First-principles data

| formula | space group | method | remark | Pugh's ductility index (B/G) | longitudinal acoustic velocity [km/s] | sound velocity v<sub>T</sub> (shear mode) [km/s] | mean sound velocity v<sub>m</sub> [km/s] | Debye temperature (Θ<sub>D</sub>) [K] | κ<sub>min</sub> [W/mK] |
|---|---|---|---|---|---|---|---|---|---|
| Mg<sub>2</sub>ScSbO<sub>6</sub> | R3 | DFT-r2SCAN | - | 1.74 | 8.03 | 4.58 | 5.09 | 681 | 1.9 |
| Sr<sub>2</sub>CaPd<sub>7</sub>B<sub>2</sub> | R-3m | DFT-r2SCAN | metallic, and in good metals electrons carry most of the heat | 2.31 | 4.53 | 2.38 | 2.66 | 306 | 0.77 |
| Hg<sub>4</sub>ZnTe<sub>5</sub> | R3m | r2SCAN+rVV10 | - | 3.06 | 2.92 | 1.39 | 1.57 | 145 | 0.31 |
| Y<sub>5</sub>W<sub>2</sub>O<sub>12</sub> | C2/m | r2SCAN+U | - | 2.19 | 6.48 | 3.45 | 3.86 | 485 | 1.3 |
| Cu3Mo2O10 | P21/c | DFT-r2SCAN | - | 1.39 | 4.03 | 2.45 | 2.70 | 336 | 0.86 |
| BiGa<sub>2</sub>Se<sub>4</sub> | P4/nnc | r2SCAN+rVV10 | - | 1.26 | 3.02 | 1.88 | 2.07 | 205 | 0.42 |
| Rh<sub>3</sub>InSnS<sub>2</sub> | R-3m | DFT-r2SCAN | - | 1.97 | 4.95 | 2.72 | 3.03 | 346 | 0.85 |
| Sr<sub>5</sub>Ga<sub>2</sub>As | I4/mcm | DFT-r2SCAN | metallic, and in good metals electrons carry most of the heat | 1.76 | 3.56 | 2.02 | 2.25 | 209 | 0.41 |
| Sc<sub>4</sub>NbRh<sub>5</sub> | P4/mmm | DFT-r2SCAN | metallic, and in good metals electrons carry most of the heat | 3.25 | 5.25 | 2.45 | 2.76 | 324 | 0.88 |
| Ti<sub>5</sub>PdPt<sub>4</sub> | P4/mmm | DFT-r2SCAN | metallic, and in good metals electrons carry most of the heat | 2.18 | 5.15 | 2.75 | 3.07 | 368 | 0.96 |
| Ag2Al2TeSe3 | C2 | r2SCAN+rVV10 | - | 3.55 | 3.93 | 1.78 | 2.00 | 202 | 0.48 |
| ScMnFe | Imma | DFT-r2SCAN | metallic, and in good metals electrons carry most of the heat | 1.53 | 5.02 | 2.97 | 3.29 | 392 | 0.98 |
| orthorhombic CuGeO<sub>3</sub> | Pmma | r2SCAN+rVV10 | - | 1.89 | 4.55 | 2.54 | 2.82 | 370 | 1.0 |
| Cs<sub>4</sub>Ge(P<sub>2</sub>S<sub>6</sub>)<sub>2</sub> | C2/c | r2SCAN+rVV10 | - | 2.19 | 2.61 | 1.39 | 1.56 | 150 | 0.32 |
| Cs2Cu3ZrF12 | R-3m | DFT-r2SCAN | - | 2.02 | 3.92 | 2.14 | 2.39 | 277 | 0.70 |
| C<sub>26</sub>H<sub>18</sub>N<sub>4</sub> | P-1 | r2SCAN+rVV10 | - | 2.09 | 3.78 | 2.04 | 2.28 | 319 | 0.97 |
| TaPd9Al2 | P4/mmm | DFT-r2SCAN | metallic, and in good metals electrons carry most of the heat | 2.52 | 5.12 | 2.61 | 2.92 | 354 | 0.96 |
| Ti<sub>3</sub>Ir<sub>2</sub>Pt | P4/mmm | DFT-r2SCAN | metallic, and in good metals electrons carry most of the heat | 2.42 | 5.14 | 2.65 | 2.97 | 358 | 0.95 |
| Y<sub>3</sub>MgN | Cmmm | DFT-r2SCAN | metallic, and in good metals electrons carry most of the heat | 1.49 | 5.49 | 3.27 | 3.62 | 376 | 0.82 |
| Sr<sub>2</sub>YNbO<sub>6</sub> | C2/m | DFT-r2SCAN | - | 2.08 | 6.75 | 3.65 | 4.08 | 502 | 1.3 |
| YB<sub>2</sub>C | Pbam | DFT-r2SCAN | metallic, and in good metals electrons carry most of the heat | 1.25 | 8.99 | 5.59 | 6.16 | 831 | 2.3 |
| Sc<sub>6</sub>FeBi<sub>2</sub> | P-62m | DFT-r2SCAN | metallic, and in good metals electrons carry most of the heat | 1.61 | 4.62 | 2.69 | 2.99 | 312 | 0.69 |
| CuAuTeSe<sub>3</sub> | P2<sub>1</sub>/m | DFT-r2SCAN | - | 1.61 | 3.00 | 1.75 | 1.94 | 199 | 0.43 |
| MnNi<sub>4</sub>Ge | C2/m | DFT-r2SCAN | metallic, and in good metals electrons carry most of the heat | 2.55 | 5.68 | 2.88 | 3.23 | 428 | 1.3 |
| C<sub>4</sub>H<sub>14</sub>ClErO<sub>9</sub> | C2/c | r2SCAN+rVV10 | - | 2.22 | 4.62 | 2.45 | 2.74 | 389 | 1.2 |
| Ba5SrO6 | C2/m | DFT-r2SCAN | - | 1.96 | 4.72 | 2.60 | 2.89 | 314 | 0.73 |
| C13H12S2 | P21212 | r2SCAN+rVV10 | - | 2.50 | 3.51 | 1.79 | 2.01 | 279 | 0.86 |
| Al<sub>2</sub>CO | Pna2<sub>1</sub> | DFT-r2SCAN | - | 1.79 | 9.70 | 5.49 | 6.11 | 814 | 2.3 |
| BaZnO<sub>2</sub> | Pnma | DFT-r2SCAN | - | 2.40 | 4.53 | 2.34 | 2.62 | 308 | 0.80 |
| Li<sub>4</sub>TaO<sub>5</sub> | I4/m | DFT-r2SCAN | metallic, and in good metals electrons carry most of the heat | 1.39 | 5.82 | 3.53 | 3.90 | 558 | 1.7 |
| Nb<sub>5</sub>Si<sub>4</sub> | P6<sub>3</sub>/mcm | DFT-r2SCAN | metallic, and in good metals electrons carry most of the heat | 1.89 | 7.00 | 3.90 | 4.34 | 516 | 1.3 |
| YMg<sub>2</sub>Ru | Cmcm | DFT-r2SCAN | metallic, and in good metals electrons carry most of the heat | 2.28 | 4.86 | 2.55 | 2.86 | 307 | 0.72 |